First-principles data

Compound, Symmetry, Theory, Calculated VBM–CBM gap [eV], measured
1T-tin diselenide, "P-3m1, #164", r2SCAN+rVV10, 0.9, "band gap 0.97 eV (trigonal, indirect)"